Computed values

Sn3Ge5 [Pm] by vdW-DF-cx → volume of the unit cell (16 atoms) 451.4 Å³, volume per atom 28.21 Å³
PtTiTe<sub>3</sub>S [P3m1, #156] by HSE06+D3(BJ) → volume of the unit cell 137.8 Å³, number of formula units Z 1